Calculated properties

Within r²SCAN+rVV10, Cs2InAsTe (C2/m) is found to have a unit cell volume of 848.6 Å³ and a number of formula units Z of 4.
Within PBEsol, InCu2Rh (No. 119) is found to have a unit cell volume of 112.0 Å³ and a number of formula units Z of 2.